Simulation summary

- GaAlNP in R3m: DFT-PBEsol unit cell volume (hexagonal axes) 185.3 Å³, number of formula units Z 3
- Zn₂GeSe₄ in I4̄2m: DFT-r2SCAN unit cell volume (Z = 2) 343.3 Å³
- Co₂MnAl₄ in I4mm: MACE-MPA-0 (machine-learned potential) (remark: not the ground state; doubtful: it relaxed to a cell whose proportions differ from the given one's by over 8%) unit cell volume 185.5 Å³, number of formula units Z 2, volume per atom 13.25 Å³
- Sc₅Al₂Sb₇ in C2/m: SevenNet-l3i5 (machine-learned potential) conventional cell volume (28 atoms) 708.9 Å³
- Na₁₀O₃Cl₄ in I4/mmm: DFT-r2SCAN volume of the conventional unit cell (Z = 2) 631.7 Å³
- ScGa₂N₃ in Cmc2₁: DFT-r2SCAN conventional cell volume (Z = 4) 295.0 Å³
- In3Ti3AlAs7 in R3m: MACE-MPA-0 (machine-learned potential) conventional cell volume (hexagonal axes) 1071 Å³, number of formula units Z 3, volume per atom 25.49 Å³
- SnBiTe₃ in P3̄1m: rev-vdW-DF2 unit cell volume 358.8 Å³, number of formula units Z 2, volume per atom 35.88 Å³
- ScBiS₃ in R3c: DFT-r2SCAN volume of the unit cell (hexagonal axes) 721.2 Å³, number of atoms in the cell 30, volume per atom 24.04 Å³
- Ba₂Al₄Si₃Sn in P4̄m2: revTPSS cell volume (10 atoms) 227.3 Å³
- GeSi₂C₂Sn in Imm2: DFT-PBEsol volume of the conventional unit cell (12 atoms) 177.0 Å³
- YAgGe₂Te₄ in R3m: DFT-r2SCAN unit cell volume (hexagonal axes) 722.6 Å³, number of formula units Z 3
- La₂PtAuGa₄Al₈ in I4/mmm: DFT-HSE06 volume of the unit cell (32 atoms) 614.0 Å³, volume per atom 19.19 Å³
- RbCdClBr₂ in P2₁/m: DFT-PBEsol unit cell volume 315.9 Å³, number of atoms in the cell 10, volume per atom 31.59 Å³
- Al₃BP₄ in Amm2: DFT-PBEsol conventional cell volume 289.5 Å³, number of formula units Z 2
- Ir₄Ge₃ in P2₁/m: DFT-r2SCAN cell volume 1089 Å³, number of atoms in the cell 70
- In₂B₂As₃Sb in Fmm2: AM05 volume of the conventional unit cell 697.9 Å³, number of formula units Z 4
- Cu₂Ga in P3̄m1: r2SCAN+SOC unit cell volume 74.92 Å³, number of formula units Z 2
- K₂MgPuCl₆ in P2₁/c: r2SCAN+U unit cell volume 556.0 Å³, number of atoms in the cell 20
- V7Ni in I4/mmm: DFT-HSE06 unit-cell volume (Z = 2) 202.1 Å³
- Ag₂ZnPbSe₄ in I4̄: DFT (LDA) unit cell volume (16 atoms) 408.0 Å³, volume per atom 25.50 Å³
- K2AgPa2Se6 in C2/c: r2SCAN+rVV10 cell volume V 1392 Å³, number of atoms in the cell 44
- In5As2Sb3 in I-4m2: PET-OMAD-S (machine-learned potential) volume of the conventional unit cell 639.2 Å³, number of formula units Z 2
- AgPtCu in P4/nmm: r2SCAN-L unit cell volume 89.89 Å³, number of formula units Z 2, volume per atom 14.98 Å³
- Ba6PdPtAu in P-31c: DFT-r2SCAN unit cell volume (18 atoms) 820.6 Å³, volume per atom 45.59 Å³
- KAs in P212121: PET-OMAD-S (machine-learned potential) unit-cell volume (16 atoms) 492.3 Å³
- TlTaF₆ in Fm3̄m: DFT-r2SCAN volume of the conventional unit cell (Z = 4) 838.7 Å³
- K₂NaYF₆ in Fm3̄m: DFT-r2SCAN unit-cell volume (Z = 4) 664.8 Å³
- Sr2RuTaO6 in C2/m: DFT-r2SCAN volume of the conventional unit cell (Z = 2) 251.6 Å³, volume per atom 12.58 Å³
- B1 magnesium sulfide: HSEsol conventional cell volume (8 atoms) 137.9 Å³
- ordered Ge₀.₅Si₀.₅C in R3m: DFT-PBEsol conventional cell volume (hexagonal axes, 12 atoms) 139.5 Å³, volume per atom 11.63 Å³
- Ca₃MgRh₈ in R3m: DFT-r2SCAN volume of the conventional unit cell (hexagonal axes, Z = 3) 617.4 Å³